First-principles data

r2SCAN+rVV10 predicts that P42/mnm RuO2(110) on C2/m AlNbO4(110) has a shortest interatomic distance across the interface of 1.96 Å and an interface dipole barrier of -0.53 eV.
r2SCAN+rVV10 predicts that the manganese chromium telluride Mn<sub>2</sub>CrTe<sub>6</sub> (P-31m) has a V<sub>zz</sub>(Mn) of 0.41 ×10²¹ V/m², an electric field gradient asymmetry η at the manganese nucleus of 0.00, an abs(C<sub>Q</sub>) for Mn of 3.27 MHz, a highest NQR transition frequency for Mn of 0.981 MHz, a V<sub>zz</sub>(Cr) of 0.64 ×10²¹ V/m² and an electric field gradient asymmetry η at the chromium nucleus of 0.00.